First-principles data

BaCaNiF₆ in No. 163 / r2SCAN+U / K/μ 3.00 / longitudinal sound velocity vL 4.77 km s⁻¹ / transverse sound velocity 2.29 km s⁻¹ / average elastic wave velocity vm 2.58 km s⁻¹ / Debye characteristic temperature 300 K / κ_min 0.79 W/(m K)
MnCr₂WO₈ in No. 65 / r2SCAN+U / K/μ 1.97 / longitudinal sound velocity vL 7.74 km s⁻¹ / transverse sound velocity 4.26 km s⁻¹ / average elastic wave velocity vm 4.74 km s⁻¹ / Debye characteristic temperature 653 K / κ_min 1.9 W/(m K)